Computed values

DFT (r2SCAN) gives cubic ordered Mg₀.₇₅Zn₀.₂₅S in P-43m a crystallographic density Dx of 2.54 g/cc, an energy relative to the most stable decomposition products of 32 meV/atom and an atomisation energy per atom of 3.76 eV per atom.
r²SCAN+rVV10 predicts that C2H6NI2 in P-1 has an elastic modulus c11 of 33.2 GPa, an elastic modulus c12 of 13.4 GPa, an elastic modulus c13 of 9.8 GPa, an elastic modulus c22 of 24.4 GPa, an elastic modulus c23 of 6.7 GPa and an elastic modulus c33 of 19.4 GPa.
DD-RSH-CAM gives substitutional germanium on the antimony site in trigonal Ga₃Sr₃SbSi₂O₁₄ in P321 (remark: further charges may be stable) an ε(0/−1) − Ev of 2.85 eV and an Ec − ε(0/−1) of 4.74 eV.
hybrid DFT (HSE06) gives LaCO3F in P-62m a calculated minimum vertical band gap of 7.031 eV.